r²SCAN predicts that tetragonal Sc₂IrPt₃Ge₄ in #115 has a states at the Fermi level per eV per atom of its element (Sc 3d) of 1.08, a states at the Fermi level per eV per atom of its element (Pt 5d) of 0.22, a states at the Fermi level per eV per atom of its element (Ir 5d) of 0.38, a states at the Fermi level per eV per atom of its element (Ge 4s) of 0.062 and a states at the Fermi level per eV per atom of its element (Ge 4p) of 0.32.

r²SCAN gives a film, in (112̄0) orientation, of LaHg₂ (thickness of about 8 Å, with substitution of the outermost Hg by Cu) a density of states within about 0.2 eV of the Fermi level of 0.922 states/eV per atom.